Calculated properties

## enargite-type copper thiophosphate
r2SCAN meta-GGA results
ε_s: 9.9

## YIn2GaN4 (space group Pmm2)
DFT (PBEsol) results
remark: doubtful
ε_s: 13.1

## MgNiAl4O8 (space group R3m)
r2SCAN+U and HSE06 results
ε_s: 8.4

## CaMo2O7 (space group P2_1)
r2SCAN meta-GGA results
ε_s: 5.8

## RbCdIrBrCl5 (space group P1)
DFT (PBEsol) results
ε_s: 6.0

## CsIS2O (space group Cm)
r2SCAN+D3(BJ)-ATM results
ε_s: 7.8

## Ba2Ga4Te5Se3 (space group Pm)
DFT (PBEsol) results
remark: doubtful
ε_s: 12.1

## K2TiO3 (space group Cmcm)
r2SCAN meta-GGA results
ε_s: 12.8